Simulation summary

- tetragonal perovskite SrRuO3 (space group I4/mcm, No. 140), biaxially strained by -1.2% in the (100) plane: r²SCAN c-axis lattice parameter 7.897 angstrom, density ρ 6.531 g cm⁻³, ⟨dNN⟩ 2.092 angstrom, shortest Sr nearest-neighbour distance 2.552 angstrom, longest Sr bond length in the first coordination shell 3.022 angstrom, out-of-plane strain normal to (100) 1.150 % [observed: unstrained SrRuO3 (orthorhombic, Pnma): density 6.484 g/cm³]